Computed values

| Compound | Space group | Theory | Result |
|---|---|---|---|
| As2 La1 Sb1 | Cm | r2SCAN+rVV10 | average volume of lanthanum atoms by Bader partitioning 21.9 Å3; average volume of antimony atoms by Bader partitioning 26.5 Å3; average volume of arsenic atoms by Bader partitioning 28.4 Å3 |
| RbK2In3I6 | C2/m | r2SCAN+rVV10 | average volume of rubidium atoms by Bader partitioning 29.8 Å3; average volume of potassium atoms by Bader partitioning 23.0 Å3; average volume of indium atoms by Bader partitioning 33.4 Å3; average volume of iodine atoms by Bader partitioning 57.1 Å3 |
| Hf4 P1 Se5 | C2/m | r²SCAN | average volume of hafnium atoms by Bader partitioning 13.4 Å3; average volume of phosphorus atoms by Bader partitioning 22.8 Å3; average volume of selenium atoms by Bader partitioning 29.6 Å3 |
| Ba1 Ga2 Ni1 Zn1 | P4/mmm | r²SCAN | average volume of barium atoms by Bader partitioning 26.4 Å3; average volume of nickel atoms by Bader partitioning 15.5 Å3; average volume of zinc atoms by Bader partitioning 19.5 Å3; average volume of gallium atoms by Bader partitioning 21.5 Å3 |
| K2 La1 O6 Re1 | Fm3̄m | r²SCAN | average volume of potassium atoms by Bader partitioning 18.6 Å3; average volume of lanthanum atoms by Bader partitioning 18.4 Å3; average volume of rhenium atoms by Bader partitioning 8.5 Å3; average volume of oxygen atoms by Bader partitioning 15.1 Å3 |
| Pd5 Ta1 | Cmmm | r²SCAN | average volume of tantalum atoms by Bader partitioning 12.6 Å3; average volume of palladium atoms by Bader partitioning 15.7 Å3 |
| Ga1 Mg1 N1 Sc2 | P4/mmm | r²SCAN | average volume of scandium atoms by Bader partitioning 11.5 Å3; average volume of magnesium atoms by Bader partitioning 5.8 Å3; average volume of gallium atoms by Bader partitioning 36.2 Å3; average volume of nitrogen atoms by Bader partitioning 15.8 Å3 |
| Cl4 K1 Tl1 Zn1 | P2₁/m | r2SCAN+rVV10 | average volume of potassium atoms by Bader partitioning 20.9 Å3; average volume of thallium atoms by Bader partitioning 31.5 Å3; average volume of zinc atoms by Bader partitioning 12.0 Å3; average volume of chlorine atoms by Bader partitioning 32.1 Å3 |
| Al2 Zr3 | P4₂/mnm | r²SCAN | average volume of zirconium atoms by Bader partitioning 19.1 Å3; average volume of aluminum atoms by Bader partitioning 22.5 Å3 |
| cryolite-type Na₃ScCl₆ | - | r²SCAN | average volume of sodium atoms by Bader partitioning 9.6 Å3; average volume of scandium atoms by Bader partitioning 9.6 Å3; average volume of chlorine atoms by Bader partitioning 32.7 Å3 |
| N1 Rh1 V3 | Pm3̄m | r²SCAN | average volume of vanadium atoms by Bader partitioning 9.8 Å3; average volume of rhodium atoms by Bader partitioning 20.8 Å3; average volume of nitrogen atoms by Bader partitioning 9.2 Å3 |
| Ir3 Ti4 Zn1 | Fmmm | r²SCAN | average volume of titanium atoms by Bader partitioning 9.5 Å3; average volume of iridium atoms by Bader partitioning 22.3 Å3; average volume of zinc atoms by Bader partitioning 14.4 Å3 |
| Au2 Sn1 Sr1 | Pnma | r²SCAN | average volume of strontium atoms by Bader partitioning 19.4 Å3; average volume of gold atoms by Bader partitioning 28.4 Å3; average volume of tin atoms by Bader partitioning 23.9 Å3 |
| Ca3 Ga4 Rh4 | I4̄3m | r²SCAN | average volume of calcium atoms by Bader partitioning 14.8 Å3; average volume of rhodium atoms by Bader partitioning 23.0 Å3; average volume of gallium atoms by Bader partitioning 20.6 Å3 |
| Y3Os8B6 | Fmmm | r²SCAN | average volume of yttrium atoms by Bader partitioning 13.8 Å3; average volume of osmium atoms by Bader partitioning 17.5 Å3; average volume of boron atoms by Bader partitioning 8.2 Å3 |
| Al1 Mg3 Sb3 | Pnma | r²SCAN | average volume of magnesium atoms by Bader partitioning 7.4 Å3; average volume of aluminum atoms by Bader partitioning 10.2 Å3; average volume of antimony atoms by Bader partitioning 47.5 Å3 |